| Crystal | Space group | Case | Functional | Result |
|---|---|---|---|---|
| wollastonite-1A (monocalcium silicate) | - | single Ca ↔ Si site swap, charge: 0 | DFT-r2SCAN | energy required to interchange two atoms on nearby lattice sites 4.75 eV |
| W2CrRh9 | P4/mmm, tetragonal | - | DFT-r2SCAN | volume 14.0 Å³ per atom |